DFT results

| Compound | Symmetry | Theory | Formation energy [eV/atom] |
|---|---|---|---|
| GaNaTe2 | I4/mcm | BEEF-vdW | -0.60 |
| HfIn3NiRh2Zr2 | Amm2 | r²SCAN | -0.66 |
| Al3PtRu2 | P4/mmm | GGA-PBEsol | -0.82 |
| Na6BrCl5 | C2/m | r²SCAN | -2.04 |